Calculated properties

Sc9Te2 (Cmc21), (021) surface, ending in 2 Sc over 2 Sc and, on the other side, ending in Sc over Sc and 3 Sc by r²SCAN => mean surface excess energy per unit area 1.08 J m⁻², mean direction-averaged surface stress (tensile positive) 0.8 N/m
WNi4Pd3 (I4/mmm) by r²SCAN => ΔHf 0.0 eV per atom
GdAuAs2 (Pnma) by r²SCAN => rigidity modulus 40.3 GPa, modulus of elasticity in tension 103 GPa, transverse contraction ratio 0.28, D_calc 9.95 g/cm³, bulk modulus 75.6 GPa, universal anisotropy 0.45
jadeite (NaAlSi2O6) (C2/c) by r²SCAN => ΔHf -3.0 eV per atom [experimental value: formation enthalpy -3027.8 kJ/mol (jadeite, 298.15 K)]
ScOBr (Pmmn) by r2SCAN and r2SCAN+rVV10 => static relative permittivity 9
chalcopyrite AgFeSe2 (I-42d), based on the r2SCAN crystal structure by B3LYP => calculated Eg^dir 2.03 eV
NbFeB (P-62m) by r²SCAN => net magnetization after relaxing the spin orientations 0.00 T, energy gain of the most stable spin configuration, collinear or otherwise, over ferromagnetic alignment 148 meV per magnetic atom
Al5P3Se3 (Pmm2) by r2SCAN + SOC => intrinsic σ/τ at 600 K 3.9e-05 ×10¹⁸ per Ω m s, intrinsic σ/τ at 900 K 0.0038 ×10¹⁸ per Ω m s
GeNb3S6 (P6_3/mcm) by r2SCAN + SOC (remark: The undoped crystal's own electrons and holes change the coefficient by 10 μV/K or more up to 10²¹ per cm³ at 300 K, up to 10²¹ at 600 K and up to 10²¹ at 900 K, and the second set's often at heavier doping and lower temperature too. Those values hang on the overlap, and on giving electrons and holes the same relaxation time. r2SCAN can close a real gap. HSE06 gives these bands no gap) => a-axis Seebeck coefficient αa (undoped, T = 300 K) 13 uV/K, a-axis Seebeck coefficient αa (undoped, T = 600 K) 25 uV/K, a-axis Seebeck coefficient αa (undoped, T = 900 K) 35 uV/K, thermoelectric power of the undoped crystal parallel to the c axis at 300 K 29 uV/K, thermoelectric power of the undoped crystal parallel to the c axis at 600 K 69 uV/K, thermoelectric power of the undoped crystal parallel to the c axis at 900 K 109 uV/K
Li4F3 (R-3m) by r2SCAN+rVV10 => minimum plasma energy over polarizations 0.05 eV, intermediate-to-maximum principal plasma frequency ratio 1, solar absorptance of a flat surface 39 %, luminous transmittance in daylight (10 nm film) 98 %, −ε1/ε2 at 633 nm 5.64, optical reflectance for 633 nm light 64 %
Mg5MoRh6 (Immm) by r²SCAN => bulk resistivity times mean free path along the axis where the product is largest 21.1 ×10⁻¹⁶ Ω m²
HfOI2 (Cm) by LDA => V/N 23 Å³ per atom
SiC (silicon carbide) (Cmmm), 9 GPa by GFN1-xTB (tight binding) => frequency of the lowest Γ-point optical mode (negative values denote imaginary frequencies) 222.5 cm^-1
W2AlSi3 (P4mm) by r²SCAN => density of states at the Fermi level 0.32 per eV per atom
Gd6AmO12 (R-3) by r²SCAN => net spin moment 0.0 μ_B/atom
BaSrPd2Zn2 (P-3m1) by r²SCAN => D_calc 6.247 g/cm³, mean nearest-neighbour distance 2.835 Å, cell parameter a 4.436 Å, lattice parameter c 8.871 Å, ⟨d⟩ from the Pd site to its 3 NNs 2.561 Å